Calculated properties

Mg9SrZn3 in C2/m
functional: r2SCAN
resistivity times mean free path along worst axis: 19.8 ×10⁻¹⁶ Ω m²

AsHfTi in P4/nmm
functional: r2SCAN
resistivity times mean free path along worst axis: 31.9 ×10⁻¹⁶ Ω m²

Au3La4Ni in Pmm2
functional: r2SCAN
resistivity times mean free path along worst axis: 17.4 ×10⁻¹⁶ Ω m²

Mg3O2Sc9 in P-3m1
functional: r2SCAN
resistivity times mean free path along worst axis: 33.0 ×10⁻¹⁶ Ω m²
spin polarisation of current: 7 %

Al4CoRh2 in P4/mmm
functional: r2SCAN
resistivity times mean free path along worst axis: 18.9 ×10⁻¹⁶ Ω m²

NiPt in Pmc2_1
functional: r2SCAN
resistivity times mean free path along worst axis: 11.8 ×10⁻¹⁶ Ω m²
spin polarisation of current: 37 %

Ca2Ga3GeZn4 in P-4m2
functional: r2SCAN
resistivity times mean free path along worst axis: 21.1 ×10⁻¹⁶ Ω m²

FeZr2 in I4/mcm
functional: r2SCAN
resistivity times mean free path along worst axis: 13.1 ×10⁻¹⁶ Ω m²
spin polarisation of current: -4 %